Simulation summary

r2SCAN+rVV10 gives R-3m Pt3Te4(0001) on P42/mmc PtS(101) (remark: this method failed a lab check: work of separation) an ideal work of separation of 0.77 J/m2.
r2SCAN meta-GGA predicts that tetragonal La2Pd4Ge3Bi [P-4m2] has an imaginary part of the dielectric constant due to interband transitions at 3 eV of 8.7 and an imaginary part of the dielectric constant due to interband transitions at 5 eV of 8.3.